1. GaMgS2Cl (R3m, no. 160): r2SCAN+rVV10 net magnetic moment per f.u. 0.00 μB